Computed values

1. barium gold indium oxide BaAuInO4 (P212121, orthorhombic): the learned potential PET-MAD, at its own relaxed structure and not DFT's volume V after geometry optimisation with a machine-learned force field 15.97 Å3/atom, ML-potential energy of formation for structures optimised with the same potential -1.576 eV atom⁻¹, ΔE_MLIP vs. competing phases (all phases MLIP-relaxed) 125 meV/atom